Computed values

Crystal	Space group	Method	Result
KC3O5N4H	P-1	r²SCAN	S_vib at 50 K 35 J/(mol K); S_vib at 100 K 90 J/(mol K); S_vib at 200 K 175 J/(mol K); S_vib at 298 K 239 J/(mol K); S_vib at 600 K 396 J/(mol K); S_vib at 1000 K 543 J/(mol K)
La3Pt4In2Ge2	P-3m1	r²SCAN	energy above the convex hull 41 meV atom⁻¹; crystal binding energy relative to isolated atoms 5.32 eV atom⁻¹; density of states at the Fermi level 0.41 per eV per atom; bare Sommerfeld coefficient 10.8 mJ/(mol K²); density ρ 10.22 g/cm3; ΔHf (incl. SOC) -1.021 eV atom⁻¹